Within r2SCAN with the gap of G0W0 from r2SCAN, with independent particles, orthorhombic LaYAl2O6 in #31 (gap: G0W0) is found to have a highest principal long-wave refractive index of 1.91 and an energy of the single oscillator that stands for its dispersion of 12.6 eV.